DFT results

thallium iodide [Cmcm] by r2SCAN+rVV10 -> d_NN(Tl–I) 3.32 Å
CsAgSnBr6 [P312] by r2SCAN+rVV10 -> d_NN(Sn–Br) 2.63 Å, d_NN(Ag–Br) 2.84 Å, d_NN(Cs–Br) 3.56 Å
Hf(10-11)/As2SO6(001) contact by r2SCAN+rVV10 with HSE06 band edges (remark: this method failed a lab check: a barrier's change between two metals on one substrate) -> electron barrier height 3.11 eV, hole barrier height 2.61 eV
CdZnS2 [P-4m2], at 300 K by r2SCAN meta-GGA -> median free path ℓ of the phonons that carry heat 170 nm, median group velocity of heat-carrying phonons 2.2 km s⁻¹, median τ of heat-carrying phonons 74 ps
Ti2PdAg [Fm-3m] by DFT (PBEsol) -> formation energy -0.2 eV atom⁻¹
Ag2Bi2O2SSe [P4mm] by SevenNet-l3i5+D3(BJ) (machine-learned potential) -> elastic stiffness constant C44 19.57 GPa, ν (Hill average) 0.363, polycrystalline longitudinal elastic wave velocity v_l 3.777 km s⁻¹, isotropic aggregate V_S 1.753 km s⁻¹, Debye temperature from elastic constants 224.0 K
gallium niobate [Pnc2], (010) facet, 7.0 Å thick film by optPBE-vdW -> E_vac − E_CBM 5.8 eV
Sc8As3PSe3 [R-3m] by r2SCAN meta-GGA -> ω_p 2.68 eV, root-mean-square Fermi velocity 3.26 ×10⁵ m/s, λ × ρ_0 25.4 ×10⁻¹⁶ Ω m², smallest intraband plasma frequency 2.64 eV, Drude plasma energy (maximum over directions) 2.76 eV, electrical resistivity times electron mean free path (ρ·λ) for transport along the best axis 24.5 ×10⁻¹⁶ Ω m²